## InAlP (In fraction 0.4375)/AlGaAs (Al fraction 0.75) heterostructure, strained to Al0.75Ga0.25As (110)
HSE06 + spin-orbit coupling results
band offset VBM(In0.4375Al0.5625P) − VBM(Al0.75Ga0.25As): -0.389 eV
calculated Eg(In0.4375Al0.5625P): 2.195 eV
calculated Eg(Al0.75Ga0.25As): 1.975 eV

## In0.1875Al0.1875Ga0.625N/GaN on ZnO(0001)
HSE06 + spin-orbit coupling results
remark: this method failed a lab check: barrier for holes
band offset VBM(In0.1875Al0.1875Ga0.625N) − VBM(GaN): -0.0257 eV